Calculated properties

Q: What does HSE06 give for Ga3 La1 Sc2 [P4/mmm]?
A: The unit cell volume (6 atoms) is 127.6 Å³ and the volume per atom is 21.27 Å³.

Q: What does r²SCAN give for Ag1 Ir1 O4 [P-1]?
A: The cell volume V (12 atoms) is 146.9 Å³.

Q: What does GGA-PBEsol give for O3 Sr4 Te1 [Pm-3m]?
A: The unit cell volume (Z = 1) is 185.8 Å³.

Task: estimate the HSE06 result for Co3 Pt3 Ru3 Ta1 V2 [P-1].
Answer: unit cell volume 156.9 Å³ and number of atoms in the cell 12

Task: estimate the r2SCAN+rVV10 result for thallium perrhenate [C2/m].
Answer: unit cell volume 410.4 Å³ and number of formula units Z 4

Q: What does r²SCAN give for B2 Cr1 Re3 [Pmc21]?
A: The conventional cell volume (12 atoms) is 131.8 Å³.

Q: What does GGA-PBE give for ordered Sc0.5In0.5N [P4/mmm]?
A: The cell volume (4 atoms) is 50.02 Å³.

Q: What does r²SCAN give for As1 Ba2 Cu2 P1 [P-6m2]?
A: The conventional cell volume is 145.4 Å³ and the number of formula units Z is 1.

Q: What does MACE-MPA-0 (machine-learned potential) give for Hf1 O8 Ti3 [Cm]?
A: The unit cell volume is 311.7 Å³, the number of formula units Z is 2 and the volume per atom is 12.99 Å³.

Task: estimate the HSE06+D3 result for Ag2 Ga2 S1 Se3 [C2].
Answer: cell volume 369.0 Å³, number of formula units Z 2 and volume per atom 23.06 Å³

Task: estimate the r²SCAN result for ilmenite-type sodium niobate [R-3].
Answer: conventional cell volume (hexagonal axes, 30 atoms) 384.0 Å³ and volume per atom 12.80 Å³

Q: What does rVV10 give for niobium diselenide [C2/m]?
A: The volume of the conventional unit cell is 135.7 Å³ and the number of formula units Z is 2.